Calculated properties

With PBEsol, we obtain for ScFe2Ge in P63/mmc a unit cell volume of 119.4 Å³ and a number of formula units Z of 2.

With r²SCAN, we obtain for Li15Al2N2 in P3m1 a unit-cell volume of 704.5 Å³ and a number of atoms in the cell of 38.

Calculations on ScAsSe3 in Pnma, no. 62 with r²SCAN+rVV10 yield a volume of the unit cell (Z = 4) of 496.0 Å³ and a volume per atom of 24.80 Å³.

With PBEsol, we obtain for Nb3V2N5 in Amm2 a conventional cell volume of 195.4 Å³, a number of atoms in the cell of 20 and a volume per atom of 9.769 Å³.

With PBE, we obtain for diamond cubic Si in Fd-3m, no. 227 a unit-cell volume (8 atoms) of 163.2 Å³ and a volume per atom of 20.40 Å³.

With HSE06, we obtain for SrLa2AlO in P4/mmm, no. 123 a unit cell volume (Z = 1) of 129.9 Å³.

With r²SCAN, we obtain for Zn2Si2O3(PO4)2 in C2, no. 5 a unit cell volume (Z = 2) of 487.6 Å³.

Calculations on HgNiO2 in R-3m, no. 166 with r²SCAN+U yield a unit-cell volume (hexagonal axes) of 155.3 Å³ and a number of atoms in the cell of 12.

With EAM (force field), we obtain for Fe4Pt3Ni in C2/m, no. 12 a unit-cell volume of 196.7 Å³ and a number of atoms in the cell of 16.

Calculations on pyrochlore La2Ti2O7 with r²SCAN yield a cell volume of 1133 Å³ and a number of atoms in the cell of 88.

With r²SCAN+rVV10, we obtain for Bi2InTe4 in R-3m, no. 166 a unit cell volume (hexagonal axes) of 706.0 Å³ and a number of atoms in the cell of 21.

Calculations on hexagonal Mn2P with r²SCAN yield a cell volume of 112.0 Å³, a number of formula units Z of 3 and a volume per atom of 12.45 Å³.

With PET-MAD-S 1.6+D3(BJ) (machine-learned potential), we obtain for Be2LuN2Cl in P-6m2, no. 187 a unit cell volume of 66.49 Å³ and a number of atoms in the cell of 6.

Calculations on Ba4ZrTi3O12 in R3m with HSE06 yield a unit cell volume (hexagonal axes, 60 atoms) of 803.4 Å³.

Calculations on SnHPO4 in P21/c with r²SCAN+rVV10 yield a unit cell volume of 351.4 Å³, a number of formula units Z of 4 and a volume per atom of 12.55 Å³.

Calculations on α-LiAlO2 with PBEsol yield a cell volume (hexagonal axes) of 96.55 Å³ and a number of atoms in the cell of 12.